Simulation summary

We ran DFT-r2SCAN on Sn4Pt3 (C2/m) and found that its plasma energy ħω_p is 4.75 eV, its root mean square (RMS) electron velocity on the Fermi surface is 7.75 ×10⁵ m/s, its ρλ is 17.7 ×10⁻¹⁶ Ω m², its plasma frequency along the direction where it is lowest is 3.19 eV, its maximum plasma frequency is 5.72 eV and its figure of merit ρλ along the optimal transport axis is 12.5 ×10⁻¹⁶ Ω m².
When Au2Tl3Br7 (I4/mmm) is calculated with r2SCAN+rVV10, the volume-normalized absorption cross section of a small nanosphere in water (400–700 nm) is 10 μm²/μm³ and the volume-normalized absorption cross section of a small nanosphere in water (700–1350 nm) is 22 μm²/μm³.
We ran r2SCAN+U on Zn4MnO5 (I-4) (temperature: 300) (remark: without scattering by spins) and found that its lattice thermal conductivity along the most conductive direction at 300 K (BTE, r2SCAN+U) is 37.80 W/(m K), its orientation-averaged κ_ph at 300 K with all elements monoisotopic (Boltzmann transport, r2SCAN with a Hubbard U correction) is 39.83 W/(m K), its a-axis lattice thermal conductivity κ_lat at 300 K (r2SCAN+U, phonon BTE) is 37.06 W/(m K), its lattice thermal conductivity along the b axis at 300 K (BTE, r2SCAN+U) is 37.06 W/(m K) and its phonon thermal conductivity in the c direction at 300 K from the BTE with r2SCAN+U force constants is 37.80 W/(m K).
We ran r2SCAN+rVV10 shifted to the HSE06 gap on Nd(NO3)3·6H2O (P-1) (remark: 4f levels left out) and found that its E_onset (direct absorption, α = 1/μm) is 5.87 eV, its calculated excess of the optical onset over the energy gap is 0.51 eV, its E_onset (direct absorption, α = 10/μm) is 6.51 eV, its α_dir(589 nm) is 0.00 per μm and its photovoltaic efficiency limit of a 0.5 μm film from direct optical transitions is 0.0 %.
We ran DFT-r2SCAN on Ga7Zn2Y3 (Cmmm) and found that its imaginary part of the interband dielectric function at 3 eV is 17 and its imaginary part of the interband dielectric function at 5 eV is 7.1.
When Ag2Br6Cl (C2/c) is calculated with r2SCAN+rVV10, the shortest Br–Br distance is 2.36 angstrom, the distance between the nearest silver and chlorine atoms is 2.59 angstrom and the distance between the nearest silver and bromine atoms is 2.64 angstrom.
When CaRbICl2 (P4/mmm) is calculated with r2SCAN+rVV10 shifted to the HSE06 gap, the refractive index extrapolated to infinite wavelength is 1.71, the ion-clamped dielectric constant is 2.91, the real refractive index (589 nm) is 1.74, the birefringence in the long-wavelength limit is 0.027, the double refraction for 589 nm light is 0.031 and the ν_d is 34.
When In at the vanadium position in A15-type V3Ge (1 in 24) is calculated with DFT-r2SCAN, the substitutional energy is 1.39 eV.
We ran DFT-HSE06 on the rutile MgF2 (110) surface (P4_2/mnm) (outermost layer F, subsurface Mg2F2, from the bulk band edges) and found that its surface ionization energy is 11.42 eV.
When MgSe (I4/mcm) is calculated with DFT-HSE06, the calculated smallest valence-to-conduction band separation at the same k-point is 3.08 eV and the calculated E_gap with SO coupling is 2.91 eV. Experimentally, MgSe (zinc blende, F-43m) has a band gap of 4.05 eV (300 K). Experimentally, MgSe (zincblende, F-43m) has a band gap of 4.0 eV.
When a crystalline Ta3NbC4/Al2O3 stack, interfacial oxygen 7 nm⁻² is calculated with DFT-r2SCAN (remark: a learned potential made the glass), the vacuum work function of the separated metal slab is 5.018 eV.
We ran PET-OMAD-S (machine-learned potential) on a neutral Se-on-Pb antisite (next to 2 S, 1 Se and 3 Te) in Pb5S2SeTe2 (C2/m) (30-atom cell, from the pure elements) and found that its formation enthalpy is 1.89 eV.
When ZrCr2O7 (Pnnm) is calculated with DFT-r2SCAN, the mean-field critical temperature is 518 K, the θ_CW is 518 K and the total magnon bandwidth W_mag is 546 meV.
We ran r2SCAN+rVV10 on Rh4SnSb3 (Pm) and found that its net magnetic moment μ is 0.00 μB/atom.
We ran r2SCAN+U on CuCd(AsO4)(OH) (Pnma) and found that its θ_CW is -2.0 K.
When FeB-type MnB (spins up-up-down-down) is calculated with SOGGA, the net magnetic moment μ is 0.00 μB/atom. When MnB (Pnma) is measured, the saturation moment per atom is 0.96 μB (0 K).
When Ga2Ag6Sr (P4/mmm) is calculated with r2SCAN+rVV10, the formation enthalpy is -0.17 eV atom⁻¹.
We ran DFT-HSE06 on C6H4BrCu2N5 (Cc) and found that its calculated smallest valence-to-conduction band separation at the same k-point is 2.55 eV and its calculated E_gap with SO coupling is 2.39 eV.
We ran anisotropic Eliashberg theory in r2SCAN on Ti2C (Fd-3m) and found that its anisotropic Eliashberg Tc with the r2SCAN functional (incl. SOC correction, if any) is 0.0 K.
When AlAgGeS4 (I-4) is calculated with DFT-r2SCAN, the atomic volume is 22.2 Å³/atom.
When PtAgBr2F4 (C2/m) is calculated with DFT-r2SCAN, the CIE L* is 54, the a* value is 7, the CIE b* is 7 and the chroma in the CIE L*a*b* colour space is 10.
We ran r2SCAN+rVV10 on K4Rb3O2I3 (Immm) and found that its O-site V_zz is -0.97 ×10²¹ V/m², its O quadrupolar asymmetry parameter η_Q is 0.22, its unsigned quadrupole coupling constant (QCC) of O is 0.600 MHz and its highest O NQR frequency is 0.178 MHz.
When amorphous Si66Al34 oxynitride with 43% N is calculated with r2SCAN+rVV10 (remark: a learned potential made the glass), the density (d) is 2.835 g/cm^3, the Young's modulus E is 149 GPa, the avg. CN of cations is 4.08, the avg. bond length is 1.738 angstrom and the energy of formation from the elements is -2.13 eV atom⁻¹.
We ran DFT-r2SCAN on W63Ir37 metallic glass (remark: a learned potential made the glass; some cells are partly ordered) and found that its mass per unit volume is 19.6 g/cm^3.
When Ge at the Sb position (next to 6 Se) in Sb2Se2Te (R3m) (1 in 14) is calculated with r2SCAN+D3(BJ), the cell length a is 4.083 angstrom, the cell parameter along the c axis is 29.59 angstrom, the ⟨d⟩ from the doped site to its 6 NNs is 2.870 angstrom and the per-atom volume change ΔV/V_0 is -1.311 %.
When AuRh2S4 (Fd-3m) is calculated with DFT-r2SCAN, the orbital-resolved DOS at E_F for Au 5d (eV⁻¹ per Au atom) is 0.69, the orbital-resolved DOS at E_F for Rh 4d (eV⁻¹ per Rh atom) is 0.69 and the orbital-resolved DOS at E_F for S 3p (eV⁻¹ per S atom) is 0.77.
We ran r2SCAN with HSE06 band edges on Tb on top of BeTe(001) (remark: this method failed a lab check: a barrier's change between two contacts on one III–V crystal; this method failed a lab check: a barrier's change between two nitrides or other such compounds on Si or Ge; 4f levels left out) and found that its electron Schottky barrier is 1.15 eV and its hole Schottky barrier is 1.26 eV.
When a crystalline W3ScN4/HfO2 stack, interfacial oxygen 2 nm⁻² is calculated with DFT-r2SCAN (remark: a learned potential made the glass; this method failed its lab check), the effective work function is 4.134 eV.
When Sr6Sn2O (P21/c) is calculated with r2SCAN+rVV10, the atomic volume is 32.2 Å³/atom.
We ran r2SCAN+rVV10 on amorphous 65.3In2O3·18.2ZnO·16.5ZrO2 (remark: a learned potential made the glass) and found that its site-averaged In Born charge is 3.26 e, its site-averaged O Born charge is -2.21 e, its site-averaged Zn Born charge is 2.14 e and its site-averaged Zr Born charge is 4.95 e.
When a cubic CuI(110)/chalcopyrite CuAlTe2(110) heterostructure is calculated with r2SCAN+rVV10 with HSE06 band edges, the hole barrier from the film into the substrate is -0.379 eV and the electron barrier from the substrate into the film is 0.0655 eV.
When Ti2Co3In (P4/mmm) is calculated with r2SCAN+SOC, the spin part of the magnetisation is 0.16 T.